{"formula": "orthorhombic ScLu2LaTe6", "sg": "No. 36", "xc": "r2SCAN meta-GGA", "cell volume V (Z = 4) [Å³]": 1361}
{"formula": "cubic NbSe2", "sg": "No. 205", "xc": "r2SCAN+D3(BJ)", "cell volume V [Å³]": 257.1, "number of formula units Z": 4}
{"formula": "triclinic VBa4N4", "sg": "No. 2", "xc": "r2SCAN+rVV10", "cell volume V (Z = 2) [Å³]": 399.6, "volume per atom [Å³]": 22.20}
{"formula": "WRu2Pt", "sg": "Fm-3m", "xc": "DFT (PBEsol)", "cell volume V [Å³]": 232.2, "number of atoms in the cell": 16, "volume per atom [Å³]": 14.51}
{"formula": "tetragonal Ga2Se2S", "sg": "No. 109", "xc": "r2SCAN+rVV10", "cell volume V (Z = 4) [Å³]": 539.4}
{"formula": "rhombohedral SiO2", "sg": "No. 155", "xc": "OFR2", "cell volume V (hexagonal axes, 27 atoms) [Å³]": 431.1}
{"formula": "orthorhombic Ta4N3", "sg": "No. 69", "xc": "DFT (PBEsol)", "cell volume V (Z = 4) [Å³]": 325.1}
{"formula": "UCo2Ge2", "sg": "I4/mmm", "xc": "r2SCAN meta-GGA", "cell volume V (10 atoms) [Å³]": 160.3}
{"formula": "Rb3Nd2AcSe6", "sg": "C2/m", "xc": "r2SCAN+rVV10", "cell volume V (Z = 2) [Å³]": 802.6}
{"formula": "Co2Cu2Al", "sg": "Imm2", "xc": "PET-OMat-S (machine-learned potential)", "cell volume V [Å³]": 117.8, "number of atoms in the cell": 10, "volume per atom [Å³]": 11.78}
{"formula": "rhombohedral GaHf2Si3", "sg": "No. 166", "xc": "r2SCAN meta-GGA", "cell volume V (hexagonal axes, 18 atoms) [Å³]": 278.6}
{"formula": "BaLa3", "sg": "R-3m", "xc": "DFT (PBEsol)", "cell volume V (hexagonal axes) [Å³]": 448.0, "number of formula units Z": 3}
{"formula": "CoF3", "sg": "Cmmm", "xc": "HSE06 hybrid DFT", "cell volume V (8 atoms) [Å³]": 110.1}
{"formula": "tetragonal CoMn2B2", "sg": "No. 127", "xc": "r2SCAN meta-GGA", "cell volume V [Å³]": 90.80, "number of formula units Z": 2, "volume per atom [Å³]": 9.080}
{"formula": "monoclinic VNaSi2O6", "sg": "No. 15", "xc": "SCAN", "cell volume V (Z = 4) [Å³]": 423.6}
{"formula": "tetragonal AuCuSr4Sb2", "sg": "No. 123", "xc": "r2SCAN meta-GGA", "cell volume V [Å³]": 243.6, "number of formula units Z": 1}